LiTiIO₆ (R3̄)
functional: r2SCAN+rVV10
shear modulus μ: 21 GPa
E-modulus: 55 GPa

Ca8Mg2Zn (C2/m)
functional: r2SCAN
shear modulus μ: 9.5 GPa
E-modulus: 24.9 GPa
transverse contraction ratio: 0.31
density ρ: 1.86 g cm⁻³
B: 22.0 GPa
universal elastic anisotropy (AU): 0.45

Cs₂NaErF₆ (Fm3̄m)
functional: r2SCAN
shear modulus μ: 21.3 GPa
E-modulus: 54.0 GPa
transverse contraction ratio: 0.27
density ρ: 5.22 g cm⁻³
B: 38.8 GPa
universal elastic anisotropy (AU): 0.02

LiNb₇O₁₂ (P2₁/c)
functional: r2SCAN
shear modulus μ: 60 GPa
E-modulus: 160 GPa

Sr₂MnPt₂ (Immm)
functional: r2SCAN
shear modulus μ: 32.2 GPa
E-modulus: 83.6 GPa
transverse contraction ratio: 0.30
density ρ: 8.59 g cm⁻³
B: 67.5 GPa
universal elastic anisotropy (AU): 0.20

Fr₂MgF₄ (I4/mmm)
functional: r2SCAN
shear modulus μ: 17.8 GPa
E-modulus: 45.3 GPa
transverse contraction ratio: 0.27
density ρ: 6.63 g cm⁻³
B: 31.0 GPa
universal elastic anisotropy (AU): 1.1

CaAl₂SiN₄ (Pmn2₁)
functional: r2SCAN
shear modulus μ: 94.3 GPa
E-modulus: 241 GPa
transverse contraction ratio: 0.28
density ρ: 3.23 g cm⁻³
B: 178 GPa
universal elastic anisotropy (AU): 0.48

SrIn (Fdd2)
functional: r2SCAN
shear modulus μ: 20.0 GPa
E-modulus: 48.9 GPa
transverse contraction ratio: 0.23
density ρ: 4.88 g cm⁻³
B: 29.4 GPa
universal elastic anisotropy (AU): 0.66

Ba₃Mn₂O₈ (R3̄m)
functional: r2SCAN+U
shear modulus μ: 34.9 GPa
E-modulus: 91.3 GPa
transverse contraction ratio: 0.31
density ρ: 5.33 g cm⁻³
B: 78.4 GPa
universal elastic anisotropy (AU): 0.30
expt.: density 5.25 g/cm³

CuNi₄Se₈ (F4̄3m)
functional: r2SCAN
shear modulus μ: 24.9 GPa
E-modulus: 66.0 GPa
transverse contraction ratio: 0.33
density ρ: 6.20 g cm⁻³
B: 63.9 GPa
universal elastic anisotropy (AU): 0.10

LiReO₃ (R3c)
functional: r2SCAN
shear modulus μ: 92 GPa

ordered W₀.₅Mo₀.₅O₂ (P4̄2₁m)
functional: r2SCAN+U
shear modulus μ: 91 GPa
E-modulus: 241 GPa